First-principles data

Calculations on Au2In2Sb [P-3m1] (-4.5% uniaxial strain along [11-20], other dimensions held) with DFT (r2SCAN) yield a lowest q = 0 optical phonon frequency ν_opt (minus sign if imaginary) of 53.20 cm⁻¹. With DFT (r2SCAN), we obtain for the ordered In₀.₂Al₀.₈N(120) surface [#82] an E_surf of 2.27 J m⁻². With DFT (r2SCAN), we obtain for Li₃Pb [#225] a density of states at the Fermi level of 0.31 per eV per atom. With hybrid DFT (HSE06), we obtain for a N-for-O substitution (NO) in amorphous O₆₆.₆₇Zr₃₃.₃₃ (remark: this method missed its lab check; a learned potential made the glass) a SD of vertical charge transition level from E_VBM across defect sites (q: 0 → +1) of 0.18 eV, a SD of vertical charge transition level from E_VBM across defect sites (q: 0 → -1) of 0.47 eV and a SD of vertical charge transition level from E_VBM across defect sites (q: -1 → 0) of 0.40 eV. Calculations on K4Nb8SiO18(PO4)4 [P-4m2] with hybrid DFT (HSE06) yield a calculated minimum direct energy gap of 3.49 eV and a bandgap calculated with spin–orbit coupling (SOC) of 3.49 eV. With HSE06 + SOC, we obtain for electrons in the conduction band of BaPd(SeO₃)₂ [#15] a maximum PF/τ at 300 K of 18 ×10¹⁰ W/(m K² s), a maximum PF/τ at 600 K of 26 ×10¹⁰ W/(m K² s) and a maximum PF/τ at 900 K of 29 ×10¹⁰ W/(m K² s). With r²SCAN+rVV10, we obtain for MgGaBi [#216] a conduction-band density-of-states effective mass of 2.5 m0, a conduction-band effective DOS at 300 K of 9.7e+19 cm^-3, an energy separation between the two lowest conduction bands of 0.33 eV, an effective mass of holes of 0.099 m0, a density of states effective mass of holes of 0.61 m0 and a valence band effective density of states Nv at 300 K of 1.2e+19 cm^-3. Calculations on Sr₂CaNP [#74] with DFT (r2SCAN) yield an electron effective mass of 0.27 m0. Calculations on free holes in AgPtAsS₂ [#36] with HSE06 + SOC yield a maximum PF/τ at 300 K of 3.7 ×10¹⁰ W/(m K² s), a maximum PF/τ at 600 K of 11 ×10¹⁰ W/(m K² s) and a maximum PF/τ at 900 K of 21 ×10¹⁰ W/(m K² s). Calculations on Ti₂Co [#139] with rev-vdW-DF2 yield a lowest q = 0 optical phonon frequency ν_opt (minus sign if imaginary) of 184.9 cm⁻¹. Calculations on Ba2Fe2OS2F2 [I4/mmm] (at 300 K) with DFT (r2SCAN) yield a lattice thermal conductivity κL of 3.2 W/m-K, a kL (no isotope scattering) of 3.2 W/m-K, a lattice thermal conductivity at a crystallite size of 100 nm of 2.3 W/m-K, a phonon thermal diffusivity of 1.5 mm²/s, a CV per unit volume of 2.11 MJ/(m³ K) and a heat-capacity-weighted phonon–phonon linewidth in per cent of frequency of 3.6. Calculations on SnGeSi4 [P-3m1] (temperature: 300) with Boltzmann equation in PET-MAD, on a structure that the potential relaxed and DFT didn't yield a fractional contribution of the wave-like channel to κph at T = 300 K from the BTE using a machine-learning potential (MLP) of 0.77 %, a τ_4ph⁻¹/τ_tot⁻¹ for heat-carrying phonons at T = 300 K (machine-learned potential, Boltzmann equation) of 8.7 %, a MLIP-BTE mean free path Λ50 at 50% thermal conductivity accumulation at 300 K of 100.1 nm, a κ_lat (a axis, 300 K, MLIP-BTE) of 40.99 W/m-K, a κL along b at 300 K (BTE, MLIP) of 40.99 W/m-K and a MLIP-based BTE lattice thermal conductivity along c at 300 K of 14.83 W/m-K. With r²SCAN+rVV10, we obtain for a neutral vacancy on the Te sublattice (VTe) in tungsten telluride [#187] (tellurium-rich environment) (remark: Another defect let the crystal relax to a form that is 13 meV per atom lower, so the crystal is unstable at 0 K, and these numbers are for the undistorted form) an unrelaxed formation energy E_f of 3.21 eV and a change in total magnetic moment of 0.0 Bohr magnetons. With DFT (r2SCAN), we obtain for ZrCoIrSn [F-43m] a bandgap calculated with spin–orbit coupling (SOC) of 0.12 eV. Calculations on ZrPd₃Al₂ [#123] with DFT (r2SCAN) yield a number of electrons in occupied 4d states per Zr atom of 3.0, a centre of gravity of the occupied Zr 4d states with respect to the Fermi energy of -1.91 eV, a number of electrons in occupied 4d states per Pd atom of 9.3, a centre of gravity of the occupied Pd 4d states with respect to the Fermi energy of -4.03 eV, a number of electrons in occupied 3p states per Al atom of 2.2 and a centre of gravity of the occupied Al 3p states with respect to the Fermi energy of -4.24 eV. Calculations on ScNi₈Au₃ [#160] with DFT (r2SCAN) yield a D(EF) with spin-orbit interaction of 0.68 per eV per atom. With DFT (r2SCAN), we obtain for Ca6MgNi2 [Immm] a ħω_p of 2.52 eV, a √⟨v_F²⟩ of 3.18 ×10⁵ m/s, a λ × ρ0 of 26.6 ×10⁻¹⁶ Ω m², a lowest Drude plasma frequency of 2.43 eV, a largest intraband plasma frequency of 2.66 eV and an electrical resistivity times electron mean free path (ρ·λ) for transport along the best axis of 24.1 ×10⁻¹⁶ Ω m². Calculations on KNaSrCaBr6 [R3] with DFT-PBEsol yield a calculated energy band gap of 4.47 eV. With r²SCAN+rVV10, we obtain for Rb₂PbCdCl₆ [#225] a Vzz at the Rb nucleus of 0.00 ×10²¹ V/m², a Vzz at the Pb nucleus of 0.00 ×10²¹ V/m², a Vzz at the Cd nucleus of 0.00 ×10²¹ V/m², a Vzz at the Cl nucleus of 9.46 ×10²¹ V/m², an EFG asymmetry parameter η at the Cl site of 0.00 and a magnitude of e²qQ/h at the Cl site of 18.7 MHz. With r²SCAN+rVV10, we obtain for Y6MnBr10 [P-1] an electron effective mass of 10.00 m0. Calculations on B4SbAsP2 [Pm] (1 + 1 superlattice) with PBEsol+D3(BJ) (remark: doubtful: it includes the strain energy of another functional's geometry) yield a ΔHf of -0.06 eV per atom. Calculations on RaLaCuS₃ [#63] with r²SCAN+rVV10 yield a ΔHf of -1.96 eV per atom. Calculations on ZnCoAl4O8 [F-43m] (at 600 K) with r²SCAN+U yield a lattice thermal conductivity κL of 13 W/m-K, a kL (no isotope scattering) of 13 W/m-K, a lattice thermal conductivity at a crystallite size of 100 nm of 8.8 W/m-K, a phonon thermal diffusivity of 3.2 mm²/s, a CV per unit volume of 3.93 MJ/(m³ K) and a heat-capacity-weighted phonon–phonon linewidth in per cent of frequency of 1.9. With r²SCAN+D3(BJ), we obtain for ZrS2 [R-3m] (at 1 GPa) a (V − V0)/V0 of -2.906 %.